DFT results

PbSnCa₆O₂ (Fm3̄m, No. 225) was studied in LDA, where its unit cell volume (40 atoms) equals 844.1 Å³. Within r²SCAN, CdAu₄Ca₃ (Im3̄m, No. 229) is found to have a unit cell volume of 358.1 Å³, a number of formula units Z of 2 and a volume per atom of 22.38 Å³. Within LAK, Sn₈AuCu (C222, No. 21) is found to have a unit cell volume of 539.9 Å³, a number of formula units Z of 2 and a volume per atom of 27.00 Å³. Within HSE, Cu₃Te₂S (Cmcm, No. 63) is found to have a unit cell volume of 524.9 Å³ and a number of atoms in the cell of 24. Within r2SCAN+rVV10, Pt2Cd (Fd-3m) is found to have a unit cell volume (24 atoms) of 418.3 Å³. Within r2SCAN+rVV10, CsGe₆Nb₂₄Te₂₄ (P6̄2m, No. 189) is found to have a unit-cell volume (55 atoms) of 1563 Å³. Within GGA-PBE, AlIn₃N₂P₂ (P3m1, No. 156) is found to have a volume of the conventional unit cell of 157.4 Å³ and a number of formula units Z of 1. Sb2B3P4As (R3m) was studied in PET-MAD-S 1.6 (machine-learned potential), where its volume of the conventional unit cell (hexagonal axes) equals 547.7 Å³ and its number of formula units Z equals 3. AlGaInAs₃ (P3m1, No. 156) was studied in PET-OMat-S (machine-learned potential), where its cell volume equals 153.6 Å³ and its number of atoms in the cell equals 6. Within HSE, delta3-MoN is found to have a unit cell volume of 157.1 Å³ and a number of atoms in the cell of 16. CaMg2Ti2O7 (Imm2) was studied in r²SCAN, where its unit cell volume equals 264.2 Å³, its number of atoms in the cell equals 24 and its volume per atom equals 11.01 Å³. Within MACE-MPA-0 (machine-learned potential), SiSn (C222, No. 21) is found to have a conventional cell volume (32 atoms) of 697.2 Å³. NaTl2FeF6 (Fm-3m) was studied in r2SCAN+U, where its unit cell volume equals 605.2 Å³ and its number of formula units Z equals 4. C₃Si₅ (R3m, No. 160) was studied in MACE-MPA-0 (machine-learned potential), where its unit cell volume (hexagonal axes) equals 290.2 Å³, its number of formula units Z equals 3 and its volume per atom equals 12.09 Å³. Within MS-B86bl, B27-TiB is found to have a unit-cell volume of 85.53 Å³ and a number of formula units Z of 4. Cu₃TiHf (P4mm, No. 99) was studied in GGA-PBEsol, where its cell volume V (10 atoms) equals 143.1 Å³ and its volume per atom equals 14.31 Å³. Within PET-OMat-S (machine-learned potential), PtRhMoTa (Pmmm, No. 47) is found to have a unit cell volume (Z = 1) of 62.22 Å³. Within GGA-PBEsol, AuRh₄Mn (P1̄, No. 2) is found to have a volume of the unit cell of 83.32 Å³ and a number of atoms in the cell of 6. Within r²SCAN, monoclinic Lu₂O₃ (C2/m, No. 12) is found to have a conventional cell volume (30 atoms) of 385.5 Å³ and a volume per atom of 12.85 Å³. LiAg5Au4 (Cmmm) was studied in r²SCAN, where its unit cell volume equals 339.2 Å³, its number of atoms in the cell equals 20 and its volume per atom equals 16.96 Å³. Within r2SCAN+D3(BJ), cubic TiSrO₃ is found to have a cell volume of 59.09 Å³ and a number of formula units Z of 1. Within r2SCAN+rVV10, ThYGeAs (R3m, No. 160) is found to have a conventional cell volume (hexagonal axes) of 315.6 Å³ and a number of atoms in the cell of 12. Within r²SCAN, La₂SiP (Cmcm, No. 63) is found to have a unit cell volume of 438.2 Å³, a number of atoms in the cell of 16 and a volume per atom of 27.39 Å³. Within r2SCAN+D3(BJ), Ta₂Se₃S₃ (Pm, No. 6) is found to have a unit-cell volume (16 atoms) of 323.5 Å³ and a volume per atom of 20.22 Å³. PbLi₂GeS₄ (I4̄2m, No. 121) was studied in r2SCAN+D3, where its unit cell volume equals 327.4 Å³ and its number of formula units Z equals 2. NaOH·2H2O (Cm) was studied in r2SCAN+rVV10, where its cell volume V equals 141.1 Å³ and its number of formula units Z equals 2. Within GGA-PBE, double perovskite NbLuCa₂O₆ is found to have a conventional cell volume (20 atoms) of 261.4 Å³ and a volume per atom of 13.07 Å³. Within OFR2, MoV₂Ti (Fm3̄m, No. 225) is found to have a unit cell volume (Z = 4) of 230.7 Å³. Within PET-OMat-S (machine-learned potential), WP (P6̄m2, No. 187) is found to have a volume of the unit cell of 29.20 Å³ and a number of atoms in the cell of 2. Within r²SCAN, ThAl4C4 (I4/m) is found to have a cell volume V (Z = 2) of 225.4 Å³. Within LDA, PbGeSi4 (Imm2) is found to have a unit cell volume (12 atoms) of 271.8 Å³ and a volume per atom of 22.65 Å³. Within r2SCAN+D4, PtTe (R3̄m, No. 166) is found to have a unit cell volume (hexagonal axes) of 276.4 Å³, a number of atoms in the cell of 12 and a volume per atom of 23.03 Å³.